| compound | space group | theory | result |
|---|---|---|---|
| tetragonal Mg-Zr-Pt compound Mg<sub>2</sub>Zr<sub>6</sub>Pt | #139 | r²SCAN | conventional cell volume (Z = 2) 397.3 Å³; volume per atom 22.07 Å³ |
| rhombohedral CsHo<sub>2</sub>Te<sub>3</sub> (cesium holmium telluride) | #160 | r²SCAN | conventional cell volume (hexagonal axes, 18 atoms) 635.0 Å³; volume per atom 35.28 Å³ |
| K2AgRhCl6 | Fm-3m | OFR2 | conventional cell volume 955.8 Å³; number of formula units Z 4 |
| Cs3RbS2 | P-4m2 | r2SCAN+rVV10 | conventional cell volume 255.0 Å³; number of formula units Z 1 |